Formula  Symmetry  System  Method  Remark  Result
Ca$_{2}$TiO$_{4}$  Pnma  Ca antisite on the Ti site  r²SCAN with HSE06 band edges  further charges may be stable  ZPL (e⁻ capture at q = -1) 2.99 eV; lattice reorganization energy λ (e⁻ capture, initial q = -1) 0.97 eV; mean energy of the phonons coupled to electron capture by a center of charge -1 52 meV; lower bound to the Huang-Rhys S factor for electron capture at a centre in charge state -1 18.6; classical nonradiative multiphonon (NMP) barrier for electron capture in charge state -1 1.06 eV; vertical emission energy for radiative electron capture by the -1 state 2.02 eV
Zn2AlO2N  Cmc21  Mg on Al's site  r²SCAN with HSE06 band edges  further charges may be stable  ZPL (e⁻ capture at q = 0) 1.87 eV; lattice reorganization energy λ (e⁻ capture, initial q = 0) 0.62 eV; mean energy of the phonons coupled to electron capture by a center of charge 0 67 meV; lower bound to the Huang-Rhys S factor for electron capture at a centre in charge state 0 9.3; classical nonradiative multiphonon (NMP) barrier for electron capture in charge state 0 0.63 eV; vertical emission energy for radiative electron capture by the 0 state 1.25 eV